Simulation summary

Within DFT-r2SCAN, Sr₂ThSe₄ [Pbam] is found to have a crystal density of 5.46 g/cm³ and a cohesive energy (E_coh) of 5.03 eV/atom.

hexagonal close-packed Mg was studied in PBE+D3 (remark: without LO-TO splitting), where its maximum zone-center phonon frequency (no LO-TO splitting) equals 273 cm-1. In the lab, it shows a highest zone-centre phonon of 7.23 THz, or 241 cm⁻¹ (hcp, 290 K, Γ3+ mode, from force-constant fit to measured phonon data).

Sn₀.₆In₀.₂₆Ga₀.₁₄O₁.₈ glass was studied in r2SCAN+rVV10 (remark: a learned potential made the glass), where its constant-volume specific heat (harmonic approximation, 500 K) equals 0.448 J g⁻¹ K⁻¹ and its constant-volume specific heat (harmonic approximation, 600 K) equals 0.462 J g⁻¹ K⁻¹.

CaLa₂Fe₃O₉ [Pnma] was studied in DFT-r2SCAN, where its paramagnetic Curie temperature θ_p equals -477 K.